Simulation summary

crystal & space group & functional & cell volume [Å³] & number of atoms in the cell \\
\hline
TiO$_{2}$-II & Pbcn & r2SCAN meta-GGA & 123.2 & 12 \\